At the r2SCAN+rVV10 level, Ba4AsPO (Cmcm) shows a nearest neighbours (Ba–O) of 2.56 Å, a nearest neighbours (Ba–P) of 3.18 Å and a nearest neighbours (Ba–As) of 3.25 Å.
At the r2SCAN+rVV10 level, RbAgIBr₆ (Imm2, #44) shows a field gradient Vzz (I) of -151 ×10²¹ V/m², a field gradient's asymmetry (I) of 0.03, a quadrupole coupling size (I) of 2514 MHz and a highest NQR line (I) of 754 MHz.
According to PET-OMAD-S (machine-learned potential), RuCu₅ (P4/mmm, #123) has a shear modulus (Hill average) of 54.02 GPa, a Young's modulus (Hill average) of 146.8 GPa, an elastic constant C11 of 246.6 GPa, an elastic constant C12 of 142.3 GPa, an elastic constant C13 of 150.4 GPa and an elastic constant C33 of 193.3 GPa.
According to HSE06, the (211) surface of CsSH (I4/m) (ending in H over Cs2S2, H and H, from the bulk band edges) has a surface electron affinity of 0.46 eV.